Computed values

| Formula | Space group | Functional | Result |
|---|---|---|---|
| full-Heusler Pd2TiSn | - | PET-OMATPES (a learned potential that was trained on r2SCAN), at its own relaxed structure and not DFT's | volume of the conventional unit cell 265.3 Å³; number of atoms in the cell 16 |
| Fe8Al2Si | C2/m, No. 12 | r2SCAN | unit-cell volume 263.6 Å³; number of atoms in the cell 22; volume per atom 11.98 Å³ |
| TlI | P21/m, No. 11 | optB88-vdW | unit cell volume 158.1 Å³; number of formula units Z 2 |
| Ge2SbGaTe5 | P3m1 | rev-vdW-DF2 | cell volume 255.5 Å³; number of formula units Z 1 |
| Na3Cu3Zn2NiO6 | P31m, No. 157 | r2SCAN | volume of the unit cell (15 atoms) 177.9 Å³ |
| PbBiAsS5 | P-1, No. 2 | PBEsol | volume of the unit cell 385.7 Å³; number of formula units Z 2 |
| Pt5Al6 | Immm, No. 71 | SCAN | cell volume (22 atoms) 322.8 Å³; volume per atom 14.67 Å³ |
| NiCu | R-3m | PBEsol | conventional cell volume (hexagonal axes) 129.5 Å³; number of atoms in the cell 12 |